First-principles data

| compound | space group | method | volume of the unit cell (Z = 2) [Å³] |
|---|---|---|---|
| Mn7Pd | Im-3m | HSEsol | 260.9 |